{"compound": "Cu2Sb-type manganese aluminum germanide", "space_group": "P4/nmm, tetragonal", "system": "isolated P solute atom", "method": "r2SCAN meta-GGA", "remark": "it replaces Ge; with a chemical potential of 0.0 eV for the replaced atom", "enthalpy of solution from the pure element [eV]": -0.41}
{"compound": "MnCoGe", "space_group": "Pnma", "system": "dilute Hf solute", "method": "r2SCAN meta-GGA", "remark": "it replaces Mn; with a chemical potential of -0.31 eV for the replaced atom", "enthalpy of solution from the pure element [eV]": -1.09}
{"compound": "tetragonal pentamolybdenum trisilicide", "system": "isolated Cr solute atom", "method": "r2SCAN meta-GGA", "remark": "it replaces Mo; with a chemical potential of -0.31 eV for the replaced atom", "enthalpy of solution from the pure element [eV]": -0.16}
{"compound": "Ta2N (ditantalum nitride)", "space_group": "P-31m, trigonal", "system": "dilute boron at the nitrogen position (B(N))", "method": "r2SCAN meta-GGA", "remark": "with a chemical potential of -3.08 eV for the replaced atom", "enthalpy of solution from the pure element [eV]": -1.74}